| Compound | Symmetry | Functional | Unit-cell volume [Å³] | Number of formula units Z |
|---|---|---|---|---|
| Hg2SnGeSb3P | P1 | PET-MAD-S 1.6 (machine-learned potential) | 245.4 | 1 |
| tetragonal YScCu | P4/nmm, no. 129 | r²SCAN | 136.1 | 2 |